Calculated properties

Calculations on the Hf2SiN4(210) surface (No. 227) with PBEsol yield a γ_surf of 1.53 J m⁻². Calculations on the Rh2NiZn3(10-10) surface (No. 164) (10.8 Å thick) with HSE12s (remark: doubtful: it includes the strain energy of another functional's geometry) yield a γ_surf of 2.02 J m⁻². Calculations on the HfAuAl(11-20) surface (No. 187) (11.0 Å thick) with r2SCAN yield a γ_surf of 1.86 J m⁻². With r2SCAN, we obtain for the (101) surface of ThCr2Ge2 (I4/mmm) (ending in half a plane of Th over Cr) a γ_surf of 1.81 J m⁻². With r2SCAN, we obtain for the Li3PaO4(100) surface (No. 139) a γ_surf of 0.77 J m⁻². With r2SCAN, we obtain for the melilite-type Er2Be2SiO7(201) surface a γ_surf of 1.52 J m⁻². With r2SCAN, we obtain for the TaVMoC2(11-20) surface (No. 160) (9.1 Å thick) a γ_surf of 3.18 J m⁻². With r2SCAN, we obtain for the CoCuSn6(10-10) surface (No. 148) (3.5 Å thick) a γ_surf of 0.55 J m⁻². With r2SCAN, we obtain for the (110) surface of Heusler LiNi2Ge (Fm-3m) (no spin) a γ_surf of 1.18 J m⁻². Calculations on the Ge2Sb2S5(11-21) surface (No. 164) (terminated by a half-occupied layer of S, with Sb, S and Ge beneath) with r²SCAN+rVV10 yield a γ_surf of 0.35 J m⁻². With SevenNet-0 (machine-learned potential), we obtain for the trirutile nickel tantalate(100) surface (9.5 Å thick) a γ_surf of 0.99 J m⁻². With LDA, we obtain for the (001) surface of low-temperature orthorhombic NaCN (Pmmn) (14.6 Å film) (remark: doubtful: it includes the strain energy of another functional's geometry) a γ_surf of 0.60 J m⁻². With r2SCAN, we obtain for the (210) face of niobium mononitride (NbN) (No. 225) (remark: perhaps lowered by a distortion) a γ_surf of 1.71 J m⁻². Calculations on the (100) surface of Ti3AlC4 (Pm-3m) with r2SCAN yield a γ_surf of 1.61 J m⁻². Calculations on the Ti3SnO8(001) surface (No. 71) (terminated by 2 O, with Ti3SnO4 beneath) with r2SCAN yield a γ_surf of 0.82 J m⁻². Calculations on the Te2Se(11-20) surface (No. 186) (Te2Se-terminated, with Te2Se beneath) with r²SCAN+rVV10 yield a γ_surf of 0.43 J m⁻². Calculations on the PdGa(001) surface (No. 198) (12.2 Å thick) with r²SCAN+D3(BJ)-ATM (remark: doubtful: it includes the strain energy of another functional's geometry) yield a γ_surf of 1.40 J m⁻². With r2SCAN, we obtain for the Sc6N5(010) surface (No. 12) (terminated by a half-occupied layer of Sc2N, with Sc2N2 beneath) a γ_surf of 1.93 J m⁻². With r2SCAN, we obtain for the Zn3TiGe2N6(320) surface (No. 33) a γ_surf of 1.76 J m⁻². Calculations on the Hf4MnCo3(321) surface (No. 229) with r²SCAN+rVV10 yield a γ_surf of 2.65 J m⁻². Calculations on the Sc6Al2O(110) surface (No. 225) (terminated by a half-occupied layer of Sc, with Sc2Al2O beneath) with r2SCAN yield a γ_surf of 1.61 J m⁻². Calculations on the (120) surface of TaNb4Fe4P4 (I4/m) with r2SCAN yield a γ_surf of 2.39 J m⁻². Calculations on the InNbO3(10-11) surface (No. 160) with r²SCAN+rVV10 yield a γ_surf of 0.61 J m⁻². Calculations on the MgZr5Ru6(11-21) surface (No. 164) with r2SCAN yield a γ_surf of 2.44 J m⁻². Calculations on the Na3Li3Lu4O9(010) surface (No. 8) with r2SCAN yield a γ_surf of 1.58 J m⁻². Calculations on the La2Au4Zn3Al(001) surface (No. 115) (terminated by a half-occupied layer of Au, with Zn beneath) with r2SCAN yield a γ_surf of 1.10 J m⁻². Calculations on the (110) surface of IrNi4Zn5 (P4/mmm) (8.3 Å film) with BEEF-vdW (remark: doubtful: it includes the strain energy of another functional's geometry) yield a γ_surf of 1.39 J m⁻². Calculations on the ordered Cd0.5Zn0.5Te(110) surface (No. 122) with r2SCAN yield a γ_surf of 0.29 J m⁻². Calculations on the ordered Mg0.25Hg0.75Te(210) surface (No. 215) with r²SCAN+rVV10 yield a γ_surf of 0.30 J m⁻². Calculations on the CaAs2P(1-10) surface (No. 2) with r²SCAN+rVV10 yield a γ_surf of 0.69 J m⁻². With r2SCAN, we obtain for the TaPd5Al4(110) surface (No. 123) (4.2 Å thick) a γ_surf of 1.57 J m⁻². Calculations on the YCo4B(10-11) surface (No. 191) (terminated by a half-occupied layer of Y, with Co beneath) with r2SCAN yield a γ_surf of 2.18 J m⁻².